Task: estimate the r2SCAN+U result for szmikite (MnSO₄·H₂O).
Answer: molar heat capacity at constant volume at 50 K 26.1 J/(mol K), molar heat capacity at constant volume at 100 K 60.3 J/(mol K), molar heat capacity at constant volume at 200 K 102.6 J/(mol K), molar heat capacity at constant volume at 298 K 129.6 J/(mol K), molar heat capacity at constant volume at 600 K 174.6 J/(mol K) and molar heat capacity at constant volume at 1000 K 196.2 J/(mol K)